Task: estimate the DFT (r2SCAN) result for cubic intermetallic BaCaAuAg (space group No. 216).
Answer: volume of the conventional unit cell 459.9 Å³, number of atoms in the cell 16 and volume per atom 28.74 Å³

Q: What does DFT (r2SCAN) give for antifluorite Li2S (space group No. 225)?
A: The unit cell volume is 184.3 Å³, the number of atoms in the cell is 12 and the volume per atom is 15.36 Å³.

Q: What does rVV10 give for monoclinic intermetallic Mg3CdHf4Pd6 (space group No. 6)?
A: The cell volume V (14 atoms) is 272.2 Å³ and the volume per atom is 19.44 Å³.

Task: estimate the DFT (PBEsol) result for rhombohedral barium lead niobium oxide Ba2PbNb2O8 (space group No. 166).
Answer: unit cell volume (hexagonal axes, 39 atoms) 650.5 Å³

Q: What does DFT (r2SCAN) give for Y2Cu2Zn15 (space group R-3m)?
A: The cell volume V (hexagonal axes) is 865.8 Å³ and the number of atoms in the cell is 57.

Q: What does r2SCAN+D4 give for LiC6O5N2H5 (space group P21/m)?
A: The volume of the unit cell (38 atoms) is 346.2 Å³.

Q: What does DFT (r2SCAN) give for orthorhombic calcium aluminum silicide Ca3Al4Si4 (space group No. 71)?
A: The cell volume V (Z = 2) is 437.1 Å³ and the volume per atom is 19.87 Å³.

Q: What does DFT (PBEsol) give for tetragonal gold germanide Au4Ge (space group No. 125)?
A: The unit cell volume (10 atoms) is 181.4 Å³ and the volume per atom is 18.14 Å³.

Q: What does DFT (r2SCAN) give for CrRh (space group Pmma)?
A: The unit cell volume is 50.71 Å³ and the number of atoms in the cell is 4.

Task: estimate the hybrid DFT (HSE06) result for trigonal K2Sn2PSb (space group No. 156).
Answer: unit cell volume 199.1 Å³ and number of formula units Z 1

Task: estimate the r2SCAN+rVV10 result for cubic thallium rhenium chloride Tl2ReCl6 (space group No. 225).
Answer: volume of the unit cell (Z = 4) 923.4 Å³ and volume per atom 25.65 Å³

Q: What does HSE12s give for Zr6RuTe2 (space group P-62m)?
A: The volume of the unit cell is 192.3 Å³ and the number of atoms in the cell is 9.

Q: What does r2SCAN+U give for monoclinic copper iron aluminum oxide Cu2FeAlO4 (space group No. 13)?
A: The volume of the conventional unit cell (Z = 2) is 171.0 Å³.

Q: What does DFT (r2SCAN) give for tetragonal intermetallic Nb4W5Mo (space group No. 123)?
A: The cell volume V (10 atoms) is 166.2 Å³.

Task: estimate the HSE06+D3 result for NbS3-I (space group No. 2).
Answer: volume of the conventional unit cell 287.8 Å³ and number of atoms in the cell 16

Q: What does DFT (r2SCAN) give for orthorhombic intermetallic CoInSn2 (space group No. 63)?
A: The conventional cell volume is 683.8 Å³ and the number of formula units Z is 8.

Task: estimate the HSE06+D3 result for monoclinic (PCl3)(BrCl) (space group No. 8).
Answer: unit cell volume 358.8 Å³, number of atoms in the cell 12 and volume per atom 29.90 Å³

Task: estimate the PET-OMat-S (machine-learned potential) result for orthorhombic intermetallic GdCoAl4 (space group No. 63).
Answer: unit cell volume 418.7 Å³ and number of formula units Z 4

Task: estimate the hybrid DFT (HSE06) result for tetragonal intermetallic Al3Zn2Sn (space group No. 123).
Answer: unit cell volume 109.2 Å³, number of atoms in the cell 6 and volume per atom 18.20 Å³

Q: What does EAM (force field) give for L12 Au3Ni?
A: The volume of the unit cell (Z = 1) is 62.37 Å³ and the volume per atom is 15.59 Å³.

Task: estimate the DFT (PBE) result for orthorhombic intermetallic AuCuSn2 (space group No. 44).
Answer: cell volume 345.9 Å³ and number of atoms in the cell 16

Q: What does r2SCAN+D3(BJ) give for ScBr2I (space group C2/m)?
A: The volume of the conventional unit cell is 532.6 Å³, the number of atoms in the cell is 16 and the volume per atom is 33.29 Å³.

Task: estimate the optB86b-vdW result for 2H-LiNbSe2.
Answer: volume of the conventional unit cell (8 atoms) 144.1 Å³ and volume per atom 18.01 Å³

Q: What does N12 give for orthorhombic intermetallic Sc5Ir6Al (space group No. 71)?
A: The unit cell volume is 376.4 Å³, the number of atoms in the cell is 24 and the volume per atom is 15.68 Å³.

Task: estimate the DFT (PBEsol) result for Fe13Ga3 (space group Amm2).
Answer: cell volume V (Z = 2) 363.8 Å³ and volume per atom 11.37 Å³

Task: estimate the DFT-LDA result for rhombohedral sodium scandium chloride Na3ScCl6 (space group No. 148).
Answer: volume of the conventional unit cell (hexagonal axes) 695.4 Å³ and number of formula units Z 3

Q: What does WC give for tetragonal intermetallic Nb2VAu (space group No. 123)?
A: The volume of the conventional unit cell (4 atoms) is 65.82 Å³.

Q: What does DFT (r2SCAN) give for Hf6FeTe2 (space group P-62m)?
A: The conventional cell volume is 183.4 Å³ and the number of formula units Z is 1.

Task: estimate the TM result for cubic magnesium cadmium telluride Mg3CdTe4 (space group No. 215).
Answer: unit cell volume (8 atoms) 267.4 Å³

Task: estimate the PET-MAD-S 1.6 (machine-learned potential) result for B1 BeO.
Answer: volume of the conventional unit cell (8 atoms) 47.43 Å³

Task: estimate the SevenNet-l3i5 (machine-learned potential) result for InAuO (space group P-42m).
Answer: volume of the unit cell (Z = 4) 236.6 Å³ and volume per atom 19.72 Å³

Q: What does DFT (r2SCAN) give for hexagonal vanadium aluminum carbide V5AlC2 (space group No. 187)?
A: The cell volume V is 93.88 Å³ and the number of atoms in the cell is 8.